With HSE06 hybrid DFT, we obtain for I2Rb (I4/mmm) a volume of the unit cell (Z = 4) of 656.1 Å³.